{"formula": "Sc₆Mg₃O", "sg": "R3̄m", "xc": "r²SCAN", "conventional cell volume (hexagonal axes) [Å³]": 1283, "number of formula units Z": 6}
{"formula": "InBr₃", "sg": "C2/m", "xc": "rev-vdW-DF2", "conventional cell volume [Å³]": 502.4, "number of formula units Z": 4}